DFT results

Formula	Symmetry	Functional	Result
Pb4CdSe2Te3	No. 160	DFT-PBEsol	unit cell volume (hexagonal axes, Z = 3) 898.9 Å³
Ti-Ta-Sn compound Ti2TaSn	No. 63	optPBE-vdW	unit cell volume (16 atoms) 291.3 Å³; volume per atom 18.20 Å³